Computed values

When In6 O12 Sr4 Te1 (space group I-43m) is calculated with r²SCAN, the unit-cell volume (Z = 2) is 1075 Å³ and the volume per atom is 23.36 Å³.
We ran HSE06 on O8 Rb2 Se2 Sn1 (space group R-3m) and found that its unit cell volume (hexagonal axes) is 644.5 Å³, its number of atoms in the cell is 39 and its volume per atom is 16.53 Å³.